First-principles data

We ran rev-vdW-DF2 on h-ScN and found that its unit cell volume (4 atoms) is 53.54 Å³.